Formula & Symmetry & Method & Result \\
\hline
Cd2Na2Se2S & C2/m, monoclinic & r2SCAN+rVV10 & Cd 4d orbital occupancy per atom 10; Cd 4d-band center vs. VBM (occupied states) -7.86 eV; Se 4p orbital occupancy per atom 5.2; Se 4p-band center vs. VBM (occupied states) -1.64 eV; S 3p orbital occupancy per atom 5.3; S 3p-band center vs. VBM (occupied states) -1.50 eV \\
CoBr2·6H2O & C2/m, monoclinic & r2SCAN+U+rVV10 & Br 4p orbital occupancy per atom 5.6; Br 4p-band center vs. VBM (occupied states) -0.95 eV \\